Computed values

Compound	Symmetry	Functional	Mean distance between the zinc site and the 6 closest atoms [angstrom]
Bi₂HgZnAs₂	Pm, monoclinic	GGA-PBEsol	2.809